Simulation summary

MACE-MPA-0 (machine-learned potential) run on Ga1 La2 Ni2 in C2/c, No. 15 finished: unit-cell volume (Z = 4) = 413.3 Å³
r2SCAN+rVV10 run on B2 HfRu in Pm-3m finished: unit-cell volume = 33.32 Å³, number of formula units Z = 1
DFT-r2SCAN run on Be1 H2 Rh2 in I4/mmm, No. 139 finished: unit-cell volume = 79.70 Å³, number of formula units Z = 2
DFT-PBEsol run on Pa1 Sn4 in I4/m, No. 87 finished: unit-cell volume (10 atoms) = 247.6 Å³
DFT-r2SCAN run on Bi3 Sr2 in C2/m, No. 12 finished: unit-cell volume (10 atoms) = 357.2 Å³
DFT (LDA) run on Al1 In5 P1 Sb5 in Cm, No. 8 finished: unit-cell volume = 749.7 Å³, number of atoms in the cell = 24
DFT-r2SCAN run on Sr2Mn3O8 in C2/m finished: unit-cell volume (Z = 2) = 323.2 Å³, volume per atom = 12.43 Å³
r2SCAN+rVV10 run on Co4 Cu1 Nb1 in F4̄3m, No. 216 finished: unit-cell volume = 288.7 Å³, number of atoms in the cell = 24
vdW-DF3-opt2 run on Bi1 Cu1 Nd1 O4 in I4mm, No. 107 finished: unit-cell volume (14 atoms) = 194.5 Å³
DFT-r2SCAN run on Fr1 Ga1 O6 Si2 in C222₁, No. 20 finished: unit-cell volume (Z = 4) = 685.6 Å³, volume per atom = 17.14 Å³
DFT-PBEsol run on Pd2 Zn3 Zr1 in P4mm, No. 99 finished: unit-cell volume (Z = 1) = 90.83 Å³
DFT-PBE run on Cs4ZnP2 in R-3m finished: unit-cell volume (hexagonal axes, 21 atoms) = 928.6 Å³
DFT-r2SCAN run on Al2 As4 Ga3 Sb1 in C2, No. 5 finished: unit-cell volume (20 atoms) = 480.3 Å³
DFT-r2SCAN run on Al2 C3 N1 O2 Ti8 in Cm, No. 8 finished: unit-cell volume = 374.9 Å³, number of atoms in the cell = 32, volume per atom = 11.72 Å³
BEEF-vdW run on Ag1 In3 Ir1 Ti3 in P6̄, No. 174 finished: unit-cell volume (8 atoms) = 153.0 Å³, volume per atom = 19.12 Å³
vdW-DF3-opt2 run on Ti4NiPd in P4/mmm finished: unit-cell volume = 90.23 Å³, number of atoms in the cell = 6, volume per atom = 15.04 Å³
r2SCAN+rVV10 run on Bi1 Rb1 Sn1 in P6̄m2, No. 187 finished: unit-cell volume = 240.2 Å³, number of formula units Z = 2
DFT-r2SCAN run on Ti₂Mo₂AlC₃ MAX phase finished: unit-cell volume (Z = 2) = 185.4 Å³, volume per atom = 11.59 Å³
DFT-PBEsol run on Ag1 Al2 Co1 in P3̄m1, No. 164 finished: unit-cell volume = 56.12 Å³, number of formula units Z = 1
MACE-MPA-0 (machine-learned potential) run on In2 Mg1 O4 in Cmce, No. 64 finished: unit-cell volume (Z = 4) = 361.2 Å³, volume per atom = 12.90 Å³
PET-OMAD-S (machine-learned potential) run on Hf6Ga2N in P-3m1 finished: unit-cell volume = 159.8 Å³, number of atoms in the cell = 9
DFT-PBEsol run on Bi1 Cs1 Te2 in R3m, No. 160 finished: unit-cell volume (hexagonal axes) = 477.3 Å³, number of formula units Z = 3
DFT-PBE run on B1 N3 Sc2 in Immm, No. 71 finished: unit-cell volume (Z = 2) = 118.8 Å³, volume per atom = 9.901 Å³
MACE-MPA-0 (machine-learned potential) run on Ga3 In1 P3 Sb1 in Pm, No. 6 finished: unit-cell volume (8 atoms) = 196.2 Å³
DFT-r2SCAN run on SrAuP in P-6m2 finished: unit-cell volume (3 atoms) = 69.75 Å³, volume per atom = 23.25 Å³
DFT (LDA) run on Cs2 F5 K1 O1 Zr1 in I4mm, No. 107 finished: unit-cell volume = 368.0 Å³, number of atoms in the cell = 20, volume per atom = 18.40 Å³
PBE+D3(BJ) run on PtPdS4 in P2/m finished: unit-cell volume (6 atoms) = 101.0 Å³, volume per atom = 16.83 Å³
DFT-PBEsol run on CoNi3Se4 in P-43m finished: unit-cell volume (8 atoms) = 141.7 Å³
DFT-HSE06 run on Cs1 Cu1 Mg1 Se2 in I4̄m2, No. 119 finished: unit-cell volume (Z = 2) = 268.4 Å³, volume per atom = 26.84 Å³
DFT-PBEsol run on InGa4AsBi4 in R3m finished: unit-cell volume (hexagonal axes) = 931.3 Å³, number of atoms in the cell = 30, volume per atom = 31.04 Å³
DFT-PBEsol run on RuCo2Al in Fm-3m finished: unit-cell volume (16 atoms) = 192.3 Å³
SevenNet-l3i5 (machine-learned potential) run on Ni2 P1 S2 Sb1 in P2₁, No. 4 finished: unit-cell volume = 192.2 Å³, number of formula units Z = 2